r2SCAN meta-GGA gives CaAlTaO5 (calcium aluminum tantalum oxide) (C2/c, monoclinic) a magnetic moment per atom of 0.00 μB/atom.
DFT (PBE) gives Li2MgAl intermetallic (Fm-3m, cubic) a magnetic moment per atom of 0.00 μB/atom.
r2SCAN+D4 gives antimony(III) fluoride (SbF3) (Ama2, orthorhombic) a magnetic moment per atom of 0.00 μB/atom.
r2SCAN meta-GGA gives Na3TiOF5 (P21) a magnetic moment per atom of 0.00 μB/atom.